## MoNi4 in contact with AlN(0001)
r²SCAN with HSE06 band edges results
remark: this method failed its lab check
barrier height ΦBn: 2.70 eV
barrier height ΦBp: 2.90 eV